Calculated properties

GeC (germanium carbide) (space group #166), (112̄0) face, 6.5 Å thin film by r²SCAN -> surface energy 1.62 J m-2
3C-SiC (space group F-43m), +1% biaxial strain in the (110) plane by DFT-LDA -> calculated direct gap Eg,dir 4.360 eV [experimental value: unstrained SiC (3C, F-43m): smallest direct gap = 6.0 eV (298 K)]
Ba₂SrMoO₆ (space group #14) by r2SCANh -> cell volume per atom 15.7 Å^3/atom
Li₂OsNbO₆ (space group #34) by r²SCAN -> calculated density 6.03 g cm⁻³, signed distance to the hull of all other phases (positive above) 51 meV per atom, atomisation energy per atom 5.58 eV per atom
MgCdSiS₄ (space group #82) by r²SCAN -> cell volume per atom 24.1 Å^3/atom
K₄Au₇Ge₂ (space group #166) by r²SCAN -> formation energy -0.37 eV per atom
Zr₂ReTc₃ (space group #63) by anisotropic Eliashberg theory in r2SCAN -> superconducting transition temperature from anisotropic Eliashberg theory with the r2SCAN functional 10.7 K
AgCd (space group #221), under uniaxial strain of +1.2% in the [111] direction by DFT-LDA -> density of states N(E) averaged over approximately EF ± 0.2 eV 0.251 states/eV per atom, mean Fermi speed 15.56 10⁵ m/s, intraband plasma frequency ωp (isotropic average) 9.497 eV, ħω_p,ab 9.467 eV, c-axis Drude plasma frequency 9.558 eV, ρ0λ averaged over transport directions 8.653 10⁻¹⁶ Ω m²
Mo₂RuCu (space group #99) by r²SCAN -> formation energy 0.22 eV per atom
Li₃ZnGe (space group #160) by r²SCAN -> cell volume per atom 14.5 Å^3/atom
Li₄O(O₂) (space group #187) by r²SCAN -> net spin moment 0.00 μ_B/atom
CoPtF₆ (space group #148) by r²SCAN -> calculated density 6.23 g cm⁻³, signed distance to the hull of all other phases (positive above) -101 meV per atom, atomisation energy per atom 3.80 eV per atom [experimental value: density = 6.09 g/cm³ (LiSbF6 type, powder)]